formula  space group  theory  mean electron mass [electron masses]
BaAgPO4  I-4  mBJ  0.69